Bi₂O₅B (space group Cmc2₁) was studied in G0W0@r²SCAN, where its narrowing of the bands at the Fermi level by G0W0 from r2SCAN equals -2 %, its occupied bandwidth by G0W0 from r2SCAN equals 7.21 eV and its quasiparticle weight Z at the Fermi level by G0W0 from r2SCAN equals 0.569.